DFT results

WN (Pm-3m); r²SCAN; ΔHf: -0.48 eV atom⁻¹ [experimental value: WN (δ, WC-type, P-6m2): formation enthalpy = -24.5 kJ/mol, or -0.127 eV/atom (298 K)]